We ran AMSET without the carriers' screening of phonons (r²SCAN's bands fitted to HSE06's, with spin-orbit coupling) on Ag$_{2}$HgP$_{8}$ [P2$_{1}$/c] (temperature: 300, bands: hse06, carriers: holes, doping: 19) and found that its Seebeck coefficient calculated with AMSET at 300 K and a hole concentration of 10¹⁹ cm⁻³ is 269 uV/K, its AMSET-calculated p-type power factor maximized over carrier concentration at 300 K is 6.1 μW/(cm K²), its maximum p-type power factor along the best axis at 300 K from AMSET is 8.0 μW/(cm K²), its AMSET p-type PF_best/PF_worst at 300 K and the optimal doping for the best axis is 1.6 and its figure of merit zT at 300 K and optimal hole doping, using an assumed value of κ$_{l}$ is 0.16.